DFT results

Within PET-OMAD-S (machine-learned potential), ferroselite (iron diselenide) (FeSe2) (under 4 GPa) is found to have a lowest optical phonon at the zone centre (negative if imaginary) of 141.2 cm⁻¹, a mean linear thermal expansion coefficient at 300 K of 8.908 10⁻⁶/K, a mean Grüneisen parameter at 300 K of 1.576, a heat capacity at constant pressure at 300 K of 68.37 J/(mol K) and an entropy at 298.15 K of 76.92 J/(mol K). Experiment gives FeSe2 (Pnnm) at ambient pressure a heat capacity of 72.9 J/(mol K) (298 K) and a standard entropy of 86.82 J/(mol K) (298 K).